{"compound": "Ag4Ga3AlTe8", "space_group": "#81", "method": "r2SCAN+rVV10", "compression modulus [GPa]": 49}
{"compound": "TaMnIrAl", "space_group": "#216", "method": "DFT (r2SCAN)", "B/G": 1.77, "vl [km/s]": 5.74, "speed of sound (transverse waves) [km/s]": 3.26, "mean sound velocity vm [km/s]": 3.62, "characteristic Debye temperature Θ [K]": 447, "amorphous limit of the lattice thermal conductivity [W m⁻¹ K⁻¹]": 1.2}
{"compound": "Ta5Rh", "space_group": "#65", "method": "DFT (r2SCAN)", "unit-cell edge length a [angstrom]": 3.274, "lattice parameter b [angstrom]": 13.63, "cell parameter along the c axis [angstrom]": 4.615}
{"compound": "film of α-W (110) on Pb2ZrTiO6 (110) [perovskite (100)]", "method": "r2SCAN+rVV10", "minimum distance across the interface d_min [angstrom]": 2.00, "interface dipole potential [eV]": 1.64}
{"compound": "VSn2Se6", "space_group": "#148", "system": "2D sheet, layer count 1", "method": "TM", "remark": "not the ground state; doubtful", "DOS near EF (about ±0.2 eV) [states/eV per atom]": 0.388}
{"compound": "KUWO6", "space_group": "Imma", "method": "r2SCAN+U", "a-axis electron effective mass [mₑ]": 0.65, "me* along c [mₑ]": 1.1, "me* along b [mₑ]": 2.2}
{"compound": "CaMgGe", "space_group": "#62", "system": "substitutional Tm impurity at the Ca site", "method": "r2SCAN with HSE06 band edges", "remark": "further charges may be stable; 4f levels left out", "ε(+/0) − Ev [eV]": 0.28, "Ec − ε(+/0) [eV]": 0.01}
{"compound": "Y7Ni2Te2", "space_group": "#44", "method": "DFT (r2SCAN)", "compression modulus [GPa]": 62}
{"compound": "PbSnTe2", "space_group": "P4/mmm", "system": "-2.25% biaxial strain in the (001) plane", "method": "DFT (PBEsol)", "strain energy [meV atom⁻¹]": 15.05, "mean in-plane stress σ∥ (positive = tensile) [GPa]": -3.540}
{"compound": "Be2CuGaSe4", "space_group": "#121", "method": "DFT (PBEsol)", "formation energy [eV/atom]": -0.6}
{"compound": "ordered In0.5Ga0.5N", "space_group": "#26", "system": "substitutional Sn impurity at the In site, equilibrated with the crystal's decomposition phases", "method": "r2SCAN with HSE06 band edges", "remark": "further charges may be stable", "E_f(q = +1, EF = E_VBM) [eV]": -1.35, "E_f(q = 0, EF = E_VBM) [eV]": 0.23}
{"compound": "SeOF", "space_group": "#1", "method": "hybrid DFT (HSE06)", "calculated lowest direct bandgap [eV]": 3.79, "calculated band gap with SOC [eV]": 3.29}
{"compound": "interface between NbTa and a-HfO2", "method": "r2SCAN with HSE06 band edges", "remark": "a learned potential made the glass; doubtful", "barrier height ΦBp [eV]": 4.15}
{"compound": "Ta2Ir2In", "space_group": "#127", "method": "DFT (r2SCAN)", "mean net atomic charge of Ta from Bader analysis [e]": 1.43, "mean net atomic charge of Ir from Bader analysis [e]": -1.50, "mean net atomic charge of In from Bader analysis [e]": 0.14}
{"compound": "AgInSeS", "space_group": "#9", "system": "(110) facet, terminated by Ag over Se, from the bulk band edges", "method": "hybrid DFT (HSE06)", "surface electron affinity (EA) [eV]": 4.6}
{"compound": "LiPa5S8", "space_group": "#5", "method": "DFT (r2SCAN)", "mean net atomic charge of Li from Bader analysis [e]": 0.91, "mean net atomic charge of Pa from Bader analysis [e]": 1.92, "mean net atomic charge of S from Bader analysis [e]": -1.31}
{"compound": "Au9CuAg2", "space_group": "#65", "method": "EAM (force field)", "V/N [Å^3/atom]": 17}
{"compound": "B2 MgRh", "system": "(210) facet", "method": "DFT (r2SCAN)", "work function φ [eV]": 4.0}
{"compound": "CoMn3O8", "space_group": "#166", "method": "r2SCAN+U shifted to the HSE06 gap", "calculated onset energy in excess of the band gap Eg [eV]": 0.05, "energy at which direct absorption first reaches 10 per micrometre [eV]": 3.04, "coefficient of direct absorption for 589 nm light [per μm]": 0.00, "maximum theoretical PV efficiency for a 0.5-micrometer-thick absorber (direct absorption only) [%]": 8.4}
{"compound": "Sr3LaMn2W2O12", "space_group": "#1", "method": "r2SCAN+U", "splitting between the top valence band and the next same-spin band [eV]": 0.40}
{"compound": "Tl3AsPo3", "space_group": "R3m", "method": "hybrid DFT (HSE06)", "calculated VBM–CBM gap [eV]": 0.0}
{"compound": "CrFe2GaC", "space_group": "#123", "method": "DFT (r2SCAN)", "V/N [Å^3/atom]": 11}
{"compound": "Pd2Cu3Zn3", "space_group": "#47", "method": "DFT (r2SCAN)", "imaginary dielectric function ε2 (interband only) at 0.5 eV": 88, "imaginary dielectric function ε2 (interband only) at 0.75 eV": 50, "imaginary dielectric function ε2 (interband only) at 1 eV": 25, "imaginary dielectric function ε2 (interband only) at 1.25 eV": 16, "imaginary dielectric function ε2 (interband only) at 1.5 eV": 11, "imaginary dielectric function ε2 (interband only) at 2 eV": 11}
{"compound": "barium fluorotitanate", "space_group": "#166", "system": "(11-20) facet, 14.8 Å slab", "method": "hybrid DFT (HSE06)", "calculated direct band gap [eV]": 6.816}